DFT results

r2SCAN+rVV10 run on TlCdAsCl6 (P312, #149) finished: electron mass (in the ab plane) = 1.6 m_e, electron mass (along c) = 0.88 m_e
r2SCAN+U run on FeGaO3 (gallium iron oxide) (P1, #1) finished: electron mass (along a) = 10 m_e
r2SCAN+rVV10 run on IOF3 (iodine oxytrifluoride) (P212121, #19) finished: electron mass (along c) = 0.73 m_e, electron mass (along b) = 1.3 m_e, electron mass (along a) = 1.4 m_e
r2SCAN+rVV10 run on Ir(SH)S (P21/m, #11) finished: electron mass (at 6° from c) = 0.30 m_e, electron mass (along b) = 0.67 m_e, electron mass (at 6° from the normal to the bc plane) = 1.1 m_e
r2SCAN+U+rVV10 run on thallium bismuth vanadium bromide TlBiVBr6 (P-31c, #163) finished: electron mass (in the ab plane) = 2.1 m_e, electron mass (along c) = 2.1 m_e
r2SCAN+rVV10 run on BaAl2Te2Se2 (Cccm, #66) finished: electron mass (along b) = 0.37 m_e, electron mass (along a) = 0.45 m_e, electron mass (along c) = 0.59 m_e
r2SCAN+rVV10 run on KCaI3 (Cmcm) finished: electron mass (along a) = 0.37 m_e, electron mass (along b) = 0.85 m_e, electron mass (along c) = 1.8 m_e
r²SCAN run on barium thorium vanadium oxide BaThV2O8 (P-3m1, #164) finished: electron mass (in the ab plane) = 1.9 m_e, electron mass (along c) = 6.3 m_e